Calculated properties

* AlAgSe2 (P42/m, No. 84), Cd incorporated on the Al sublattice, 1 in 8: MACE-MPA-0+D3(BJ) (machine-learned potential) substitutional energy 1.29 eV